First-principles data

[AFQMC on cohesion (against r²SCAN)] NaAlTe2 in C2/m, monoclinic: AFQMC correction to the cohesive energy = 0.05 eV atom⁻¹